Simulation summary

r²SCAN run on platinum silicide PtSi2 (C2/m, monoclinic) finished: C46 = -6.6 GPa
GGA-PBEsol run on indium aluminum arsenide In2AlAs3 (P-3m1, trigonal) finished: ρλ along the c-axis = 10.17 10⁻¹⁶ Ω m², Poisson's ratio (Voigt–Reuss–Hill average) = 0.345, v_L (polycrystal) = 4.198 km/s, shear sound speed (polycrystalline) = 2.043 km/s, Debye temperature (elastic) = 247.5 K
r²SCAN run on zirconium niobium carbide ZrNb2C2 (Immm, orthorhombic) finished: distance between the nearest niobium and carbon atoms = 2.18 Å, distance between the nearest zirconium and carbon atoms = 2.33 Å
r²SCAN+rVV10 run on barium zinc phosphide Ba2ZnP2 (Ibam, orthorhombic), evaluated at temperature T = 300 K finished: lattice thermal conductivity along the a axis within a single 100 nm grain = 1.5 W/mK, lattice contribution to the thermal conductivity along b within one grain of size 100 nm = 1.1 W/mK, κ_L along c in a single 100 nm grain = 1.9 W/mK
GGA-PBEsol run on intermetallic Ru2RhPt (P2/m, monoclinic) finished: formation energy from the elements = 0.06 eV per atom
r²SCAN+rVV10 shifted to the HSE06 gap run on C16H12BrMnN2O3S (P-1, triclinic) finished: real part of the refractive index at 589 nm with the electric field 41° off the a axis = 1.86, 589 nm refractive index along an indicatrix axis inclined at 27° to b = 1.98, n at 589 nm along the indicatrix axis 40° from the crystallographic c axis = 2.19
r²SCAN+rVV10 run on Cs3SiTe3 (C2/m, monoclinic) finished: hull distance = 0.0 meV per atom, E_coh = 3.12 eV per atom, calculated density = 4.28 g/cc, heat of formation with spin-orbit effects included = -1.017 eV per atom
r²SCAN shifted to the HSE06 gap run on CsIr(SO4)2 (C2/m) finished: threshold energy for direct absorption of 1 per micrometer = 4.17 eV, computed blueshift of the absorption onset from the bandgap = 0.51 eV, threshold energy for direct absorption of 10 per micrometer = 6.13 eV, α_dir(589 nm) = 0.00 per μm, limiting efficiency of a 0.5-micrometre-thick solar cell based on the direct absorption spectrum = 0.0 %
r²SCAN run on intermetallic Nb6RuPd(111) slab (Pm-3, cubic) finished: work function = 3.68 eV
GGA-PBEsol run on cesium thallium selenide CsTlSe (P4/nmm, tetragonal) (remark: doubtful) finished: mean electronic dielectric constant ε_∞ = 6.731, isotropically averaged refractive index n(λ → ∞) = 2.595
r²SCAN run on intermetallic Ba2Ir3AuSn4 (P-4m2, tetragonal) finished: electronic DOS at the Fermi energy = 0.66 per eV per atom
r²SCAN run on SiTe (Cmc21), (010) surface finished: surface energy γ = 0.05 J/m²
r²SCAN run on V (Im-3m), started as bcc finished: a-axis lattice constant = 2.987 Å, calculated density = 6.351 g/cc, ⟨d_NN⟩ = 2.586 Å, shortest distance between vanadium and a neighbouring atom = 2.586 Å [measured: a = 3.039 Å (bcc), density 6110 kg/m³ (bcc, 292 K)]
GGA-PBEsol run on Ho3Sc2S7 (Cm) finished: compression modulus = 90 GPa
HSE run on ZnSn(Sb1−xPx)2 (x = 0.75) (I-42d, tetragonal), disordered solid solution finished: bandgap to the lowest conduction state at the zone-edge wave vector (0.5, 0.5, 0) = 1.38 eV, bandgap to the lowest conduction state at the zone-edge wave vector (0, 0, 1) = 1.60 eV, separation between the VBM and the conduction-band edge close to wave vector (0, 0, 0.69) = 1.60 eV
r²SCAN run on intermetallic SrNiAl4 (Cmcm, orthorhombic) finished: volume-normalized absorption cross section of a small nanosphere in water (400–700 nm) = 15 μm²/μm³, volume-normalized absorption cross section of a small nanosphere in water (700–1350 nm) = 4.6 μm²/μm³
r²SCAN run on barium copper phosphide BaCu2P2 (I4/mmm, tetragonal), +1.2% equibiaxial strain in (100) finished: volume = 19.6 Å³ per atom
r²SCAN+rVV10 run on bismuth indium sulfide BiInS (Pnma, orthorhombic) finished: distance between the nearest indium and sulfur atoms = 2.53 Å, distance between the nearest bismuth and indium atoms = 2.87 Å
r²SCAN run on intermetallic V6MnCo (P4/mmm, tetragonal) finished: formation energy from the elements = -0.09 eV per atom
SevenNet-0 (machine-learned potential) run on TiTaMo6 (Amm2) finished: formation energy from the elements = -0.21 eV per atom
r²SCAN run on N4OY5 (Immm, orthorhombic) (remark: metallic, and in good metals electrons carry most of the heat) finished: K/μ = 1.37, longitudinal wave velocity = 7.47 km/s, shear sound velocity = 4.55 km/s, average sound speed v_avg = 5.02 km/s, Debye temperature θ_D = 614 K, glass limit of κ_lat = 1.6 W/mK
r²SCAN run on thallium aluminum fluoride Tl2AlF5 (P4/mmm, tetragonal) finished: computed bandgap energy = 4.25 eV
r²SCAN run on intermetallic VMo2Cr3 (Cmmm, orthorhombic) finished: magnitude of the Mo quadrupole coupling constant = 0.048 MHz, highest NQR transition frequency for Mo = 0.013 MHz
r²SCAN run on lithium palladium phosphide LiPd4P2 (Cmmm, orthorhombic) finished: 4d-projected local density of states at the Fermi level per eV per palladium atom = 0.28, 3p-projected local density of states at the Fermi level per eV per phosphorus atom = 0.38